According to r²SCAN, LiZnSi (P63/mmc) has a magnetic moment of 0.00 μB/formula unit.
At the r²SCAN level, TiB (I41/amd) shows a magnetic moment of 0.00 μB/formula unit.
At the r²SCAN+U level, Li3CrV2O6 (C2/m) shows a magnetic moment of 0.00 μB/formula unit.
At the r²SCAN level, NaTiSi2O6 pyroxene (C2/c) (remark: the magnetic order is undecided) shows a magnetic moment of 1.0 μB/formula unit.
At the DFT-LDA level, RbNiPF6 (P3) (remark: another spin order may be lower) shows a magnetic moment of 2.00 μB/formula unit.
According to r²SCAN, CaEu2H5Br (R3m) has a magnetic moment of 14.00 μB/formula unit.
According to r²SCAN+rVV10, YRuO4 (P2/c) has a magnetic moment of 0.00 μB/formula unit.
At the r²SCAN+rVV10 level, Al2Se3 (Cc) shows a magnetic moment of 0.00 μB/formula unit.
At the GGA-PBEsol level, Mn4FeNi3Ge4 (Imm2) (remark: another spin order may be lower) shows a magnetic moment of 10.83 μB/formula unit.
According to r²SCAN+U, Cs2MoTcCl9 (R3m) has a magnetic moment of 0.00 μB/formula unit.
According to r²SCANh, Ba8Pt8Te8SeO47 (P1) has a magnetic moment of 0.00 μB/formula unit.
At the r²SCAN level, Li3PaS4 (P2/c) shows a magnetic moment of 0.00 μB/formula unit.
At the r²SCAN+rVV10 level, ScSnSbS5 (Pnma) shows a magnetic moment of 0.00 μB/formula unit.
According to vdW-DF, TiTaNiAl5 (P4/mmm) (remark: another spin order may be lower) has a magnetic moment of 0.87 μB/formula unit.
At the r²SCAN+U level, Li5NiCo3Si3O12 (Pc) shows a magnetic moment of 0.00 μB/formula unit.
According to r²SCAN, CuB2O4 (C2/c) (remark: not the ground state) has a magnetic moment of 1.00 μB/formula unit.
At the r²SCAN level, In2Zr6P3S6 (C2/m) shows a magnetic moment of 0.00 μB/formula unit.
At the HSEsol level, ScTh3N5 (P3m1) shows a magnetic moment of 0.00 μB/formula unit.
According to r²SCAN, CrTi2Te4 (C2/m) has a magnetic moment of 6.00 μB/formula unit.
According to r²SCAN+rVV10, NaPbBiSe3 (Imm2) has a magnetic moment of 0.00 μB/formula unit.
At the GGA-PBEsol level, Sr2Ag6In (P-3m1) shows a magnetic moment of 0.00 μB/formula unit.
At the r²SCAN+rVV10 level, Sr5BiS2F9 (P4mm) shows a magnetic moment of 0.00 μB/formula unit.
At the r²SCAN level, LaY3N4 (Pmn21) shows a magnetic moment of 0.00 μB/formula unit.
According to r²SCAN+rVV10, LaAuBi2 (P4/nmm) has a magnetic moment of 0.00 μB/formula unit.
At the rev-vdW-DF2 level, PdIBr (P21/c) shows a magnetic moment of 0.00 μB/formula unit.
According to r²SCAN, Cs2SnBiAs (C2/m) has a magnetic moment of 0.00 μB/formula unit.
At the r²SCAN+rVV10 level, Ba2Zn3Ga5 (P-4m2) shows a magnetic moment of 0.00 μB/formula unit.
According to r²SCAN, LuNi5 (P6/mmm) has a magnetic moment of 1.96 μB/formula unit.
At the r²SCAN level, LiBSe2 (I-42d) shows a magnetic moment of 0.00 μB/formula unit.
According to HSE, YGaTeO6 (P-31c) has a magnetic moment of 0.00 μB/formula unit.
At the GGA-PBEsol level, CoFe (Cmmm) shows a magnetic moment of 4.29 μB/formula unit.
According to r²SCAN, Ti8GeBi2 (C2/m) has a magnetic moment of 1.0 μB/formula unit.